B-tantalum pentoxide, fluorine substitutional on oxygen, 8f site at (0.11, 0.45, 0.97), most favorable growth conditions for the defect
functional: r2SCAN with HSE06 band edges
remark: further charges may be stable
formation energy with Fermi level at valence band top (charge +1): -3.67 eV
formation energy with Fermi level at valence band top (charge 0): 0.54 eV

RbLiPbCl6 (P312)
functional: DFT (PBEsol)
lowest optical phonon at the zone centre (negative if imaginary): 43.21 cm⁻¹
mean electronic relative permittivity: 3.063
long-wavelength refractive index (mean over directions): 1.750

CuSc3C4 (No. 71)
functional: r2SCAN meta-GGA
mean interband ε2 from 800 to 2500 nm: 22

Al2O3 (0001) [R-3c] on Ge (111) [Fd-3m]
functional: r2SCAN+rVV10 with HSE06 band edges
valence offset (film less substrate): -3.42 eV
conduction offset (film less substrate): 4.10 eV
experimental value: the interface of Ge with Al2O3: conduction band offset = 2.1 eV (Al2O3's edge is the higher, ALD film, internal photoemission)

MgCs2Br4 (No. 139)
functional: r2SCAN + SOC
valence split off energy: 0.26 eV
valence spin splitting: 0.00 meV
valence spin splitting coefficient α: 0.00 eV Å
conduction spin splitting: 0.00 meV
conduction spin splitting coefficient α: 0.00 eV Å

PuKCsF6 (No. 163)
functional: r2SCAN+U
field gradient Vzz (Cs): 1.91 ×10²¹ V/m²
field gradient's asymmetry (Cs): 0.68
quadrupole coupling size (Cs): 0.159 MHz
highest NQR line (Cs): 0.032 MHz
field gradient Vzz (K): 1.74 ×10²¹ V/m²
field gradient's asymmetry (K): 0.37

Sn7Pd5 (No. 107)
functional: r2SCAN meta-GGA
plasma frequency: 3.68 eV
rms Fermi velocity: 5.95 ×10⁵ m/s
resistivity times mean free path: 23.3 ×10⁻¹⁶ Ω m²
lowest plasma frequency: 3.38 eV
highest plasma frequency: 4.23 eV
resistivity times mean free path along best axis: 18.7 ×10⁻¹⁶ Ω m²

GaZnAsS (No. 160)
functional: HSE06 hybrid DFT
theoretical least direct gap: 1.92 eV
theoretical band gap with spin-orbit coupling: 1.82 eV

Ag2HgSF2 (Cmcm)
functional: r2SCAN shifted to the HSE06 gap
refractive index at long wavelengths: 2.15
electronic permittivity: 4.61
refractive index at 589 nm: 2.24
birefringence at long wavelengths: 0.029
birefringence at 589 nm: 0.037
onset of direct absorption at 1 per μm: 3.04 eV

MgRh2Zn3 (P21/m)
functional: r2SCAN meta-GGA
states at the Fermi level: 0.38 per eV per atom

MgAu3 (I4/mmm)
functional: r2SCAN meta-GGA
unscreened plasma energy of free electrons: 6.83 eV
least unscreened plasma energy over polarisations: 5.66 eV
plasmonic quality −ε1/ε2 at 633 nm: 1.7
sunlight absorbed by an opaque piece: 22 %
daylight through a 10 nm film: 38 %
width of hyperbolic range: 0.00 eV

Tl4SClF (No. 11)
functional: r2SCAN+rVV10
energy above hull: 69 meV/atom
cohesive energy: 3.10 eV/atom
density: 7.72 g/cm³
formation energy with spin-orbit coupling: -0.917 eV/atom

Bi5AuCa8 (No. 82)
functional: HSE06 hybrid DFT
theoretical least direct gap: 1.16 eV
theoretical band gap with spin-orbit coupling: 0.37 eV
theoretical least direct gap with spin-orbit coupling: 0.62 eV

Ag4OF (No. 10)
functional: r2SCAN meta-GGA
volume: 14.5 Å³ per atom

Sr3O5C (No. 140), nitrogen substitutional on oxygen, crystallographic site 16l, atomic coordinates 0.12, 0.62, 0.33
functional: r2SCAN with HSE06 band edges
zero phonon line (electron capture at charge 0): 4.27 eV
relaxation energy (electron capture at charge 0): 1.26 eV
mean phonon energy (electron capture at charge 0): 78 meV
classical barrier to nonradiative capture (electron capture at charge 0): 1.80 eV
emission peak if radiative (electron capture at charge 0): 3.01 eV
emission width at 300 K (electron capture at charge 0): 0.77 eV

CuCsF6 (No. 148)
functional: DFT (PBEsol)
shear modulus (Hill average): 4.78 GPa
Young's modulus (Hill average): 12.72 GPa
elastic constant C11: 20.19 GPa
elastic constant C12: 8.42 GPa
elastic constant C13: 5.83 GPa
elastic constant C33: 32.64 GPa

Ir2Ru3Nb3 (No. 47)
functional: r2SCAN meta-GGA
states at the Fermi level: 0.61 per eV per atom

Ni6RuGa (Fmmm)
functional: r2SCAN + SOC
spin magnetisation: 0.58 T

Al6Fe6Sc (No. 71)
functional: r2SCAN meta-GGA
nearest neighbours (Fe–Fe): 2.46 Å
nearest neighbours (Fe–Al): 2.51 Å
nearest neighbours (Sc–Al): 2.83 Å

neodymium oxyselenide (No. 164), temperature: 300 K
functional: r2SCAN meta-GGA
lattice thermal conductivity (a): 15 W/(m K)
lattice thermal conductivity (b): 15 W/(m K)
lattice thermal conductivity (c): 9.9 W/(m K)

CrRhPt (I4mm)
functional: r2SCAN meta-GGA
absorption of a small sphere in water (400 to 700 nm): 9.2 μm²/μm³
absorption of a small sphere in water (700 to 1350 nm): 2.5 μm²/μm³

LaAlO3 (110) [Pm-3m]/Bi4Si3O12 (110) [I-43d] interface
functional: r2SCAN+rVV10
work of separation: 1.36 J/m²
shortest distance across: 1.88 Å
interface dipole: 0.80 eV

Sn6Pd4Y (No. 121)
functional: r2SCAN meta-GGA
absorption of a small sphere in water (400 to 700 nm): 15 μm²/μm³
absorption of a small sphere in water (700 to 1350 nm): 5.7 μm²/μm³

TmN (100) [Fm-3m]/TiO2 (100) [P42/mnm] interface
functional: r2SCAN+rVV10
work of separation: 0.733 J/m²
shortest distance across: 2.30 Å
interface dipole: -1.57 eV

Gd2S3-type Y2O3 (Pnma), Mn on Y's site, site 4c at 0.26 0.25 0.95
functional: r2SCAN with HSE06 band edges
remark: further charges may be stable
transition level above valence band (+3/+2): 0.39 eV
transition level below conduction band (+3/+2): 3.89 eV
transition level above valence band (+2/+1): 1.05 eV
transition level below conduction band (+2/+1): 3.22 eV
transition level above valence band (+1/0): 1.92 eV
transition level below conduction band (+1/0): 2.36 eV

ScAsO3 (No. 15), temperature: 600 K
functional: r2SCAN meta-GGA
frequency below which heat is carried in 100 nm grains (50%): 70 cm-1
frequency below which heat is carried in 100 nm grains (90%): 271 cm-1

ZnBeCo2 (No. 123)
functional: r2SCAN meta-GGA
formation energy: -0.07 eV per atom

hexagonal close-packed titanium
functional: Meep, on r2SCAN
wire-grid extinction ratio at 365 nm: 32.7 dB
wire-grid transmittance at 365 nm: 67 %

Ge2OF4 (No. 9), holes
functional: HSE06 + SOC
remark: The holes are so heavy that they may hop rather than move in bands, which the calculation assumes
Seebeck coefficient at 600 K (doping 1e+18 per cm³): 767 μV/K
Seebeck coefficient at 600 K (doping 1e+19 per cm³): 569 μV/K
Seebeck coefficient at 600 K (doping 1e+20 per cm³): 371 μV/K
Seebeck coefficient at 600 K (doping 1e+21 per cm³): 180 μV/K

InSbSe4 (No. 10)
functional: HSE06 hybrid DFT
electronic permittivity: 11.3
refractive index: 3.36
birefringence: 0.214
reflectance below the gap: 0.293
electronic polarisability: 28.8 Å³ per formula unit

SnInAgZr (No. 47)
functional: r2SCAN meta-GGA
plasma frequency: 5.00 eV
rms Fermi velocity: 7.56 ×10⁵ m/s
resistivity times mean free path: 16.1 ×10⁻¹⁶ Ω m²
lowest plasma frequency: 4.50 eV
highest plasma frequency: 5.79 eV
resistivity times mean free path along best axis: 12.8 ×10⁻¹⁶ Ω m²

Pd6Pt2Ge (P-1)
functional: r2SCAN meta-GGA
unscreened plasma energy of free electrons: 3.89 eV
least unscreened plasma energy over polarisations: 3.46 eV
plasmonic quality −ε1/ε2 at 633 nm: 0.60
sunlight absorbed by an opaque piece: 29 %
daylight through a 10 nm film: 22 %
width of hyperbolic range: 0.00 eV